r2SCAN+rVV10 gives a-Al21.7Hf15.9Si4.2O29.1N29.1 (remark: a learned potential made the glass; this method failed its lab check; its conductivities tend to be low) an Allen–Feldman κ at 100 K of 0.341 W/mK, an Allen–Feldman κ at 150 K of 0.512 W/mK, an Allen–Feldman κ at 200 K of 0.651 W/mK, an Allen–Feldman κ at 250 K of 0.758 W/mK, an Allen–Feldman κ at 400 K of 0.944 W/mK and an Allen–Feldman κ at 500 K of 1.01 W/mK. r2SCAN+rVV10 gives amorphous Sn67Zn26W7 oxide (remark: a learned potential made the glass; this method failed its lab check; its conductivities tend to be low) an Allen–Feldman κ at 100 K of 0.419 W/mK, an Allen–Feldman κ at 150 K of 0.552 W/mK, an Allen–Feldman κ at 200 K of 0.643 W/mK, an Allen–Feldman κ at 250 K of 0.706 W/mK, an Allen–Feldman κ at 400 K of 0.805 W/mK and an Allen–Feldman κ at 500 K of 0.835 W/mK. r2SCAN+rVV10 predicts that a-Sn18.5Al10.9Ga6.9O63.7 (remark: a learned potential made the glass; this method failed its lab check; its conductivities tend to be low) has an Allen–Feldman κ at 600 K of 1.03 W/mK. r2SCAN+rVV10 predicts that a-Si29.7Ge3.7O66.7 (remark: a learned potential made the glass; this method failed its lab check; its conductivities tend to be low) has an Allen–Feldman κ at 600 K of 1.03 W/mK. r2SCAN+rVV10 gives amorphous Ta77Al23 oxide (remark: a learned potential made the glass; this method failed its lab check; its conductivities tend to be low) an Allen–Feldman κ at 100 K of 0.342 W/mK, an Allen–Feldman κ at 150 K of 0.460 W/mK, an Allen–Feldman κ at 200 K of 0.545 W/mK, an Allen–Feldman κ at 250 K of 0.609 W/mK, an Allen–Feldman κ at 400 K of 0.723 W/mK and an Allen–Feldman κ at 500 K of 0.762 W/mK. r2SCAN+rVV10 predicts that a-Hf29La10.2O35.9N24.9 (remark: a learned potential made the glass; this method failed its lab check; its conductivities tend to be low) has an Allen–Feldman κ at 100 K of 0.405 W/mK, an Allen–Feldman κ at 150 K of 0.536 W/mK, an Allen–Feldman κ at 200 K of 0.633 W/mK, an Allen–Feldman κ at 250 K of 0.704 W/mK, an Allen–Feldman κ at 400 K of 0.815 W/mK and an Allen–Feldman κ at 500 K of 0.849 W/mK. r2SCAN+rVV10 gives amorphous silicon-carbon-oxygen (9 at.% Si, 84 at.% C and 7 at.% O, 2.307 g/cc) (remark: a learned potential made the glass; this method failed its lab check; its conductivities tend to be low) an Allen–Feldman κ at 100 K of 0.424 W/mK, an Allen–Feldman κ at 150 K of 0.736 W/mK, an Allen–Feldman κ at 200 K of 1.02 W/mK, an Allen–Feldman κ at 250 K of 1.27 W/mK, an Allen–Feldman κ at 400 K of 1.77 W/mK and an Allen–Feldman κ at 500 K of 1.97 W/mK. r2SCAN+rVV10 gives a-SiC0.786 (2.342 g/cc) (remark: a learned potential made the glass; this method failed its lab check; its conductivities tend to be low) an Allen–Feldman κ at 600 K of 1.06 W/mK. r2SCAN+rVV10 gives a-BC:H (7 at.% B, 74 at.% C and 19 at.% H, 2.886 g/cc) (remark: a learned potential made the glass; the glass is under strong stress; this method failed its lab check; its conductivities tend to be low) an Allen–Feldman κ at 100 K of 0.455 W/mK, an Allen–Feldman κ at 150 K of 0.878 W/mK, an Allen–Feldman κ at 200 K of 1.31 W/mK, an Allen–Feldman κ at 250 K of 1.72 W/mK, an Allen–Feldman κ at 400 K of 2.61 W/mK and an Allen–Feldman κ at 500 K of 2.97 W/mK. r2SCAN+rVV10 predicts that amorphous germanium-arsenic-selenium (28 at.% Ge, 41 at.% As and 31 at.% Se) (remark: a learned potential made the glass; this method failed its lab check; its conductivities tend to be low) has an Allen–Feldman κ at 100 K of 0.160 W/mK, an Allen–Feldman κ at 150 K of 0.172 W/mK, an Allen–Feldman κ at 200 K of 0.177 W/mK, an Allen–Feldman κ at 250 K of 0.179 W/mK, an Allen–Feldman κ at 400 K of 0.182 W/mK and an Allen–Feldman κ at 500 K of 0.183 W/mK. r2SCAN+rVV10 predicts that a-Zn30.9Al15.2O53.8 (remark: a learned potential made the glass; this method failed its lab check; its conductivities tend to be low) has an Allen–Feldman κ at 600 K of 0.877 W/mK. r2SCAN+rVV10 gives amorphous germanium-arsenic-tellurium-sulfur (30 at.% Ge, 7 at.% As, 28 at.% Te and 35 at.% S) (remark: a learned potential made the glass; this method failed its lab check; its conductivities tend to be low) an Allen–Feldman κ at 600 K of 0.153 W/mK.